Calculated properties

| crystal | symmetry | theory | result |
|---|---|---|---|
| Zr8Sc | I4/mmm, no. 139 | MACE-MPA-0 (machine-learned potential) | unit cell volume 418.6 Å³; number of formula units Z 2; volume per atom 23.26 Å³ |
| HgTl2SiSe4 | I-42m, no. 121 | DFT-r2SCAN | unit cell volume (Z = 2) 443.5 Å³; volume per atom 27.72 Å³ |
| Na2PbGeO4 | I222, no. 23 | DFT-HSE06 | unit cell volume (Z = 2) 224.7 Å³ |
| InSbTe3 | Cm | rVV10 | unit cell volume (Z = 2) 333.2 Å³; volume per atom 33.32 Å³ |
| MnAgLi2Cl6 | P1, no. 1 | r2SCAN+U | unit cell volume 208.2 Å³; number of formula units Z 1 |
| GaIr3Ni3Fe5 | C2, no. 5 | PET-OMat-S (machine-learned potential) | unit cell volume (24 atoms) 284.4 Å³; volume per atom 11.85 Å³ |
| C10H6N2O4 | C2/c, no. 15 | r2SCAN+rVV10 | unit cell volume 869.4 Å³; number of atoms in the cell 88 |
| Mg2NaCsSbAs | Imm2, no. 44 | DFT-PBEsol | unit cell volume 744.9 Å³; number of formula units Z 4 |